DFT results

IrRu5 [P4/mmm]; DFT (r2SCAN); cell volume V: 82.31 Å³; number of formula units Z: 1